DFT results

- Ni4GeB (C2/c), temperature: 1120, phases: both: DFT (r2SCAN) V_cryst (AIMD, 1120 K) 10.76 A^3/atom